Simulation summary

Calculations on Ti<sub>2</sub>N(110) on top of Au(111), fit 2 with r2SCAN+rVV10 yield a work of separation (WoS) of 4.23 J/m², a minimum atom–atom distance between film and substrate of 2.67 angstrom and a contact potential difference Φ(Ti<sub>2</sub>N) − Φ(Au) of -1.53 eV.

With r2SCAN, we obtain for KZnAlF<sub>6</sub> (space group Pnma, orthorhombic) a K 3p electron count per atom (filled states) of 6.0, a barycentre of the filled part of the K 3p band referenced to the valence band edge E<sub>v</sub> of -10.43 eV, a Zn 3d electron count per atom (filled states) of 10, a barycentre of the filled part of the Zn 3d band referenced to the valence band edge E<sub>v</sub> of -2.83 eV, an Al 3p electron count per atom (filled states) of 0.5 and a barycentre of the filled part of the Al 3p band referenced to the valence band edge E<sub>v</sub> of -4.39 eV.

With r2SCAN+rVV10, we obtain for NpSn<sub>2</sub>Cl<sub>8</sub> (space group C2/m, monoclinic) an average Bader volume of Np of 18.5 Å^3, an average Bader volume of Sn of 22.3 Å^3 and an average Bader volume of Cl of 31.8 Å^3.

Calculations on HfCuAs<sub>2</sub> (space group P4/nmm, tetragonal) with r2SCAN yield an elastic stiffness C11 of 192 GPa, an elastic stiffness C12 of 93.1 GPa, an elastic stiffness C13 of 90.2 GPa, an elastic stiffness C33 of 172 GPa, an elastic stiffness C44 of 45.1 GPa and an elastic stiffness C66 of 62.6 GPa.

With PBEsol, we obtain for ordered BeSe<sub>0.5</sub>S<sub>0.5</sub> (space group Cmmm, orthorhombic) a direction-averaged optical dielectric constant of 5.548 and an isotropically averaged refractive index n(λ → ∞) of 2.355.

With r2SCAN, we obtain for BeVS<sub>3</sub> (space group Cmc2<sub>1</sub>, orthorhombic) (remark: the magnetic order is undecided) a highest magnetic moment on any atom of 1.01 μ_B, a net magnetization of 0.10 T and a magnetic energy difference ΔE = E<sub>other</sub> − E<sub>FM</sub> (lowest-energy other order) of 0.0 meV per magnetic atom.

With r2SCAN, we obtain for NbPd12Cu3 (space group P4/mmm) a V/N of 14 Å³ per atom.

Calculations on a selenium dopant on a phosphorus site in CuP<sub>10</sub> (space group P-1, triclinic) (site 2i at 0.25 0.91 0.55) with r2SCAN+rVV10 with HSE06 band edges yield a 0–0 transition energy for hole capture starting from charge state 0 of 1.22 eV, a reorganization energy for hole capture by the q = 0 defect of 0.40 eV, an average vibrational quantum for hole capture by a center of charge 0 of 25 meV, a HR factor S, lower limit (h⁺ capture, charge state 0) of 16.0, a crossing-point barrier for nonradiative multiphonon hole capture by the center in charge state 0 of 0.41 eV and a peak photon energy emitted if hole capture by the 0 charge state is radiative of 0.82 eV.